Computed values

## triclinic Br6K2RbTi in P1
HSE06 results
maximum absolute local magnetic moment on Ti (atomic-sphere integration): 0.88 Bohr magnetons

## TaWPd6 in Pmm2
r2SCAN results
number of electrons in occupied 5d states per Ta atom: 3.7
band center ε_5d − E_F of occupied Ta states: -3.26 eV
number of electrons in occupied 5d states per W atom: 4.8
band center ε_5d − E_F of occupied W states: -3.00 eV
number of electrons in occupied 4d states per Pd atom: 9.2
band center ε_4d − E_F of occupied Pd states: -3.66 eV